DFT results

When SnSSe (Cm) (-2% uniaxial strain along [010]) is calculated with PBE+D3(BJ), the hole mass (harmonic mean over directions) is 0.517 m_e. When α-trisilicon tetranitride (P31c, #159) is calculated with GLLB-SC, the hole mass (harmonic mean over directions) is 1.488 m_e. We ran GFN1-xTB (tight binding) on B$_2$NP (P$\bar{4}$m2, #115) and found that its hole mass (harmonic mean over directions) is 0.403 m_e, its shear modulus (Hill average) is 190.8 GPa, its Young's modulus (Hill average) is 450.6 GPa, its elastic constant C11 is 512.4 GPa and its elastic constant C12 is 48.36 GPa. We ran PBE on CoAgAsCl (R3m, #160) and found that its hole mass (harmonic mean over directions) is 4.283 m_e. We ran GLLB-SC on InCu$_2$ScO$_4$ (C2/m, #12) (+0.75% [001] uniaxial strain) (remark: doubtful) and found that its hole mass (harmonic mean over directions) is 3.337 m_e. When AlGaP$_2$ (R3m, #160) is calculated with LDA, the hole mass (harmonic mean over directions) is 0.261 m_e. We ran GLLB-SC on BeCdSSe (P3m1) and found that its hole mass (harmonic mean over directions) is 0.467 m_e. We ran PBEsol on K$_2$ClBr (R$\bar{3}$m, #166) (-0.5% isotropic strain within the (0001) plane) (remark: doubtful) and found that its hole mass (harmonic mean over directions) is 1.607 m_e. We ran PBEsol on AlGaN$_2$ (P3m1, #156) (-1% isotropic strain within the (11$\bar{2}$0) plane) and found that its hole mass (harmonic mean over directions) is 0.701 m_e, its shear modulus (Hill average) is 112.0 GPa, its Young's modulus (Hill average) is 284.5 GPa, its energy relative to the unstrained cell is 2.864 meV/atom and its mean in-plane stress, positive in tension is -3.964 GPa. When CaF$_2$ (calcium difluoride) (Fm$\bar{3}$m, #225) (at 2 gigapascals) is calculated with PBE, the hole mass (harmonic mean over directions) is 1.902 m_e. When AlInO$_3$ (R3c, #161) is calculated with optB88-vdW (remark: doubtful), the hole mass (harmonic mean over directions) is 2.960 m_e. We ran PBEsol on Mg3CdTe4 (P-43m) and found that its hole mass (harmonic mean over directions) is 0.340 m_e, its shear modulus (Hill average) is 12.05 GPa, its Young's modulus (Hill average) is 32.65 GPa, its highest zone-centre vibration of the computed cell is 267.3 cm⁻¹, its energy of mixing from CdTe and MgTe in the F-43m structure is 1.876 meV/atom and its Poisson's ratio (Hill average) is 0.355.